When vasilite (Pd16S7) is calculated with r2SCAN, the closest Pd–S contact distance is 2.27 Å.
When AgAuAl [I4mm, no. 107] is calculated with r2SCAN, the CIELAB lightness L* is 84, the a* value is 2, the CIELAB b* (+ yellow, − blue) is 1 and the CIELAB chroma C* is 2.
We ran r²SCAN+rVV10 on CsNiPaSe3 [P21/m, no. 11] and found that its Ni atomic magnetic moment μ(Ni) is -0.31 Bohr magnetons and its Pa atomic magnetic moment μ(Pa) is 0.31 Bohr magnetons.
We ran HSE06 on Mg3ZnS4 [P-43m, no. 215] and found that its theoretical smallest valence-to-conduction band separation at the same k-point is 4.14 eV.
We ran r²SCAN+rVV10 on Pna21 LiB3O5(100) on R-3c RhF3(01-12) and found that its ideal work of separation is 1.26 J/m2, its shortest interatomic distance across the interface is 1.84 Å and its interface dipole is -2.17 eV.
We ran r2SCAN on La2ScGe2 [Immm, no. 71] and found that its elastic modulus c11 is 130 GPa, its elastic modulus c12 is 38.9 GPa, its elastic modulus c13 is 43.8 GPa, its elastic modulus c22 is 99.3 GPa, its elastic modulus c23 is 41.2 GPa and its elastic modulus c33 is 116 GPa.
When the Sr_Rb defect in RbAuBr4 [P21/c, no. 14] is calculated with r²SCAN+rVV10 with HSE06 band edges (remark: further charges may be stable), the no. of unpaired e⁻ (charge +1) is 0.00 and the no. of unpaired e⁻ (charge 0) is 1.
When Sc2Hf3NbN6 [C2/m, no. 12] is calculated with r2SCAN, the volume-normalised absorption cross-section of a small spherical particle in water over 400–700 nm is 53 μm²/μm³ and the volume-normalised absorption cross-section of a small spherical particle in water over 700–1350 nm is 2.2 μm²/μm³.
When Pd3Pt [Cmmm, no. 65] is calculated with r2SCAN, the elastic modulus c11 is 303 GPa, the elastic modulus c12 is 179 GPa, the elastic modulus c13 is 130 GPa, the elastic modulus c22 is 250 GPa, the elastic modulus c23 is 176 GPa and the elastic modulus c33 is 311 GPa.
When Y2Fe2C3 [C2/m, no. 12] is calculated with r2SCAN, the bulk modulus K is 132 GPa.
When Mo on In's site in bixbyite In2O3 [Ia-3] (site 24d at 0.28 0 0.25) is calculated with HSE06 (remark: further charges may be stable), the trap level E_t − E_v (+3/+2) is 1.59 eV and the trap depth E_c − E_t (+3/+2) is 1.00 eV.
We ran HSE06 on the C_B–Mg_B pair in h-BN (remark: shallow levels aren't counted) and found that its highest stable q is 1 e.
When FrBe2BO3F2 [R32, no. 155] ((0001)-plane biaxial strain: -1%) is calculated with r2SCAN, the lattice strain perpendicular to the (0001) planes is 1.173 %.
We ran HSE06 on Ca2HfTiO6 [P21/c] and found that its theoretical smallest valence-to-conduction band separation at the same k-point is 4.64 eV, its theoretical fundamental gap including spin–orbit effects is 4.60 eV and its theoretical direct gap E_g,dir with spin-orbit coupling included is 4.60 eV.
When Hg3AsSe4Br [P63mc, no. 186] is calculated with r²SCAN+rVV10, the electron density-of-states effective mass is 0.37 m0, the 300 K effective density of conduction-band states N_C is 5.6e+18 cm⁻³, the ΔE to next CB is 0.21 eV, the m_h is 1.7 m0, the density-of-states mass m_d* for holes is 6.1 m0 and the effective DOS N_v (T = 300 K) is 3.7e+20 cm⁻³.
When 4H SiC (11-20)/monoclinic BiVO4 (010) is calculated with r²SCAN+rVV10, the ideal work of separation is 2.64 J/m2, the shortest interatomic distance across the interface is 1.65 Å and the interface dipole is -0.0961 eV.
We ran r²SCAN+rVV10 on BeHI [Cmc21, no. 36] and found that its closest Be–H contact distance is 1.42 Å and its closest Be–I contact distance is 2.41 Å.
We ran PBEsol on Zr8Ni3Ge [P422] (on the lattice of Zr8Si3Ge) (remark: without LO-TO splitting) and found that its ω_max(Γ) is 217 1/cm.
When Ni2PdBi4 [C2/m, no. 12] is calculated with r2SCAN, the closest Ni–Bi contact distance is 2.64 Å and the closest Ni–Pd contact distance is 2.79 Å.
When LuScSe2 [R-3m, no. 166] is calculated with PET-MAD-S 1.6 (machine-learned potential), the min. optical phonon freq. at Γ (imag. as negative) is 94.17 1/cm.
We ran r²SCAN with spin–orbit coupling on n-type conduction in DyCuOSe [P4/nmm, no. 129] and found that its S (300 K, doping 1e+18 cm⁻³) is -325 uV/K, its S (300 K, doping 1e+19 cm⁻³) is -146 uV/K and its S (300 K, doping 1e+20 cm⁻³) is -42 uV/K.
We ran LDA on the As_Ge defect in YNi2GeP [I4mm, no. 107] (1 in every 5 substituted) (remark: doubtful: it includes the strain energy of another functional's geometry) and found that its substitution energy E_sub is -0.15 eV.
We ran r²SCAN+rVV10 on a (010)-oriented C2H7N4NaO2 surface [Pnma, no. 62] (outermost layer 2 H, subsurface O and H) and found that its directionally averaged tensile surface stress is 0.2 N/m.
We ran r2SCAN on Zr(PO4)F [C2/c, no. 15] (T = 600 K) and found that its 50% quantile of the κ_L-weighted phonon frequency distribution for a 100 nm grain size is 69 1/cm and its 90% quantile of the κ_L-weighted phonon frequency distribution for a 100 nm grain size is 340 1/cm.